Calculated properties

monoclinic Cl6IrLi [C2, No. 5]
functional: r2SCAN+rVV10
largest spin moment within a sphere: 0.80 μB

orthorhombic Fe2Ga3Y [Cmcm, No. 63]
functional: r2SCAN
largest spin moment within a sphere: 2.44 μB
best other order less best altermagnet: -350 meV per magnetic atom

CaBe2Ge2-type As2CeNi2
functional: r2SCAN
largest spin moment within a sphere: 0.87 μB

Ca2CoGe2 [C2/m]
functional: r2SCAN
largest spin moment within a sphere: 1.54 μB

tetragonal Sb2SiV4 [I4/mcm, No. 140]
functional: r2SCAN
largest spin moment within a sphere: 1.49 μB
mean spin splitting in the top 1 eV of filled states: 0.016 eV
mean spin splitting in the bottom 1 eV of empty states: 0.016 eV
largest spin polarisation of a current: 0.0 %
best other order less best altermagnet: 89 meV per magnetic atom

orthorhombic dichromium boride (Cr2B) [Pnma, No. 62]
functional: r2SCAN
largest spin moment within a sphere: 1.07 μB

orthorhombic CuFrPaS3 [Cmcm, No. 63]
functional: r2SCAN+rVV10
largest spin moment within a sphere: 0.92 μB

orthorhombic FeRh3 [Cmmm, No. 65]
functional: r2SCAN
largest spin moment within a sphere: 3.35 μB

Rb2MgMnH6 [P-3m1]
functional: r2SCAN
largest spin moment within a sphere: 0.82 μB

orthorhombic CsScSe5U [Cmcm, No. 63]
functional: r2SCAN+rVV10
largest spin moment within a sphere: 1.97 μB

orthorhombic C14H14MnN4O4 [Iba2, No. 45]
functional: r2SCAN+rVV10
largest spin moment within a sphere: 4.13 μB
mean spin splitting in the top 1 eV of filled states: 0.003 eV
mean spin splitting in the bottom 1 eV of empty states: 0.005 eV
best other order less best altermagnet: 0.0 meV per magnetic atom

MnTl2SnPo4 [I-42m]
functional: r2SCAN+rVV10
largest spin moment within a sphere: 4.44 μB